monoclinic Br23Ca4CdGdTh3 in Pm / r2SCAN+rVV10 / unit cell volume (Z = 1) 923.2 Å³